Computed values

With r2SCAN meta-GGA, we obtain for Cs4Rb8Cu12V7SbO32 in R3m a volume of the unit cell (hexagonal axes) of 3508 Å³ and a number of atoms in the cell of 192.
Calculations on PbWO₄ in I4₁/amd with SevenNet-0 (machine-learned potential) yield a volume of the unit cell (24 atoms) of 435.8 Å³.